With DFT (LDA), we obtain for GeP2Se4 (space group I-4m2) a unit cell volume of 283.6 Å³, a number of formula units Z of 2 and a volume per atom of 20.26 Å³.
With DFT (r2SCAN), we obtain for PbAs2O6 (space group P21/m) a unit cell volume of 237.1 Å³ and a number of atoms in the cell of 18.
With DFT (r2SCAN), we obtain for Br<sub>6</sub>PdPt (space group R-3) a unit cell volume (hexagonal axes, 24 atoms) of 615.5 Å³.
With DFT-PBEsol, we obtain for CGe<sub>6</sub>Si<sub>5</sub> (space group P3m1) a unit cell volume of 239.2 Å³, a number of atoms in the cell of 12 and a volume per atom of 19.94 Å³.